Experiment gives MgCr2O4 (Fd-3m) an ordered moment of 2.63 μB (for Cr, 4.2 K). Within HSEsol, spinel magnesium chromite is found to have a Cr spin magnetic moment m$_s$ of 2.43 μB.